DFT results

compound & symmetry & case & theory & remark & result \\
\hline
hexagonal BaAlGe & P6$_{3}$/mmc & - & DFT-r2SCAN & - & E$_{form}$ -0.58 eV atom⁻¹ \\
HgScF5 & Immm & - & r2SCAN+rVV10 shifted to the HSE06 gap & - & long-wavelength refractive index 1.54; high-frequency relative permittivity 2.37; refractive index at a wavelength of 589 nm 1.55; zero-frequency electronic birefringence Δn(0) 0.045; birefringence at a wavelength of 589 nm 0.048; Abbe coefficient 54 \\
hexagonal WC(11$\bar{2}$0) deposited on orthorhombic Ca$_{2}$Sn(100) & - & - & r2SCAN+rVV10 & - & d$_{min}$ (film–substrate) 2.34 Å; interface dipole 2.48 eV \\
orthorhombic ruthenium sesquisilicide & Pbcn & - & r2SCANh & - & E$_{form}$ -0.72 eV atom⁻¹ \\
orthorhombic Nb$_{3}$MoRu$_{2}$ & Cmmm & - & DFT-r2SCAN & without LO-TO splitting & ω$_{max}$(Γ) 252 cm^-1 \\
monoclinic Hf$_{2}$Cu & C2/m & - & DFT-r2SCAN & - & nearest-neighbour spacing d(Cu–Cu) 2.47 Å; distance between the nearest hafnium and copper atoms 2.64 Å \\
monoclinic La$_{2}$NiTiO$_{6}$ & P2$_{1}$/c & - & DFT-HSE06 & - & high-frequency relative permittivity 4.89; index of refraction (n) 2.21; birefringence Δn 0.026; optical reflectivity at photon energies below E$_{g}$ 0.142; electronic contribution to the polarizability 16.4 Å³ per formula unit \\
trigonal Ti$_{5}$Mn$_{7}$ & P$\bar{3}$m1 & - & DFT-r2SCAN & - & shear modulus 68.8 GPa; Young modulus 151 GPa; Poisson's ratio σ 0.10; crystallographic density D$_{x}$ 6.02 g/cm³; bulk modulus of elasticity 62.6 GPa; elastic anisotropy (universal index) 0.33 \\
trigonal CsInSnCl$_{6}$ & P312 & - & r2SCAN+rVV10 & - & mean Bader charge on cesium atoms 0.90 e; mean Bader charge on indium atoms 1.76 e; mean Bader charge on tin atoms 1.35 e; mean Bader charge on chlorine atoms -0.67 e \\
Ta2S3 & P21/m & - & DFT-r2SCAN & - & compression modulus 95 GPa \\
triclinic La$_{4}$CuZnRh$_{2}$O$_{12}$ & P$\bar{1}$ & - & r2SCAN+U & - & volume per atom 12.4 Å³/atom \\
triclinic NaSeO$_{4}$ & P$\bar{1}$ & - & DFT-PBEsol & - & electron effective mass m* 0.95 m0 \\
C9H12LiNO3 & P-1 & - & r2SCAN+rVV10 & - & C24 3.7 GPa; C25 -1.3 GPa; C26 1.9 GPa; C34 -0.8 GPa; C35 4.3 GPa; C36 -0.2 GPa \\
orthorhombic SrYSi$_{3}$ & Cmcm & - & DFT-r2SCAN & - & abs. cross section per particle volume (small sphere in water, 400–700 nm) 17 μm²/μm³; abs. cross section per particle volume (small sphere in water, 700–1350 nm) 6.3 μm²/μm³ \\
ScMgPt4Ga2 & P4/mmm & - & DFT-r2SCAN & - & interband imaginary permittivity ε″ at 3 eV 12; interband imaginary permittivity ε″ at 5 eV 8.4 \\
RbNa2Au3As2 & R-3m & at 300 K & r2SCAN+rVV10 & - & third-order force as a percentage of the second-order force for classical thermal displacements 25; percentage contribution of four-phonon processes to the scattering of heat-carrying phonons 20; tunnelling contribution as a percentage of thermal conductivity 18 \\
triclinic CaFeSb$_{4}$O$_{12}$ & P$\bar{1}$ & - & r2SCAN+U & - & volume per atom 12.6 Å³/atom \\
triclinic C$_{5}$H$_{15}$NO$_{6}$P$_{2}$ & P$\bar{1}$ & - & r2SCAN + SOC & - & SOC-induced valence-band spin splitting 0.00 meV; valence-band spin-splitting constant 0.00 eV Å; CB spin splitting 0.00 meV; spin-splitting parameter α of the conduction band 0.00 eV Å \\
triclinic RuTeCl & P1 & - & optB88-vdW & doubtful: the cells may differ in a second way, such as a distortion that only some of them made, so their differences needn't come from the stated change & calculated energy band gap 0.00 eV \\
Na2BaSi2O6 & P21 & holes & r2SCAN + SOC & - & maximum PF/τ at 300 K 7.9 ×10¹⁰ W/(m K² s); maximum PF/τ at 600 K 9.4 ×10¹⁰ W/(m K² s); maximum PF/τ at 900 K 11 ×10¹⁰ W/(m K² s) \\
orthorhombic LaGaO3 & Pnma & - & DFT-r2SCAN & of the electrons alone, at long wavelengths & birefringence Δn 0.0347 \\
tetragonal AgAl$_{5}$ & P4/mmm & - & DFT-r2SCAN & - & Fermi-level density of states 0.35 per eV per atom \\
monoclinic Rb$_{2}$GeTeSe$_{2}$ & C2/m & - & r2SCAN+rVV10 & - & calculated minimum vertical band gap in the presence of SOC 1.43 eV \\
tetragonal SrCuSn$_{6}$ & P4/mmm & - & DFT-r2SCAN & - & average interband ε₂ between 800 and 2500 nm 56 \\
γ-copper molybdate & - & - & DFT-r2SCAN & - & convex hull distance ΔE$_{hull}$ 16 meV per atom; cohesion energy 5.12 eV atom⁻¹; crystallographic density D$_{x}$ 4.86 g/cm³ \\
tetragonal iron distannide & I4/mcm & (312) slab & DFT-r2SCAN & - & surface formation energy 0.86 J/m² \\
monoclinic Ag$_{8}$Mg$_{3}$Ga$_{4}$WF$_{28}$ & Pm & - & DFT-r2SCAN & - & crystallographic density D$_{x}$ 5.60 g/cm³; energy above the convex hull of competing phases 131 meV per atom; cohesion energy 4.04 eV atom⁻¹ \\
Sc4CSeS2 & F222 & - & vdW-DF-C09 & - & density of electronic states g(E) within roughly 0.4 eV on either side of the Fermi level 0.374 states/eV per atom \\
monoclinic ordered Hg$_{0.5}$Zn$_{0.5}$Te & Pm & - & PET-MAD-S 1.6+D3(BJ) (machine-learned potential) & - & volume per atom 31.2 Å³/atom \\
cubic Ba$_{2}$GaNpO$_{6}$ & Fm$\bar{3}$m & - & DFT-HSE06 & - & calculated energy band gap 2.54 eV \\
monoclinic Ga$_{2}$TeSe$_{2}$ & Cc & 300 K & r2SCAN+rVV10 & - & phononic part of the thermal conductivity for heat flow along the crystallographic a axis 2.9 W m⁻¹ K⁻¹; κ$_{ph}$ ∥ b 2.2 W m⁻¹ K⁻¹; κ$_{L}$,c 3.6 W m⁻¹ K⁻¹ \\
Pd5GaP & P4/mmm & - & DFT-r2SCAN & has imaginary modes; without LO-TO splitting & ω$_{max}$(Γ) 336 cm^-1 \\